Simulation summary

formula  space group  method  remark  result
Ba2Cu7S6  Amm2  DFT (r2SCAN)  -  volume of the unit cell (Z = 2) 557.1 Å³
Sr2Pd3CuGa4  P-4m2  DFT (r2SCAN)  -  volume of the unit cell (Z = 1) 197.3 Å³; volume per atom 19.73 Å³
MgPb  Pmma  MACE-MPA-0 (machine-learned potential)  doubtful  volume of the unit cell (Z = 2) 105.0 Å³
MgZn2Te3  Cmc21  DFT (r2SCAN)  -  volume of the unit cell (24 atoms) 726.9 Å³